HfBeSi (P63/mmc) by r2SCAN => cell volume V (6 atoms) 84.00 Å³
cubic ErMnCo4 (No. 216) by SevenNet-0 (machine-learned potential) => unit cell volume (Z = 4) 324.8 Å³
cubic MoFeGe (No. 216) by r2SCAN => unit cell volume 173.8 Å³, number of formula units Z 4
tetragonal Mg3ZnZr4Bi4 (No. 107) by r2SCAN => volume of the unit cell 579.3 Å³, number of atoms in the cell 24, volume per atom 24.14 Å³
trigonal Zn4As2S (No. 156) by SevenNet-0 (machine-learned potential) => unit cell volume 164.7 Å³, number of atoms in the cell 7
orthorhombic Nd2Ni2Rh (No. 64) by r2SCAN => volume of the conventional unit cell 381.4 Å³, number of atoms in the cell 20
monoclinic Mg2Zn2S3Te (No. 8) by PET-MAD-S 1.6 (machine-learned potential) => volume of the conventional unit cell 372.2 Å³, number of atoms in the cell 16
rhombohedral LiCr3Co2O8 (No. 160) by PBE+U => volume of the unit cell (hexagonal axes) 431.3 Å³, number of atoms in the cell 42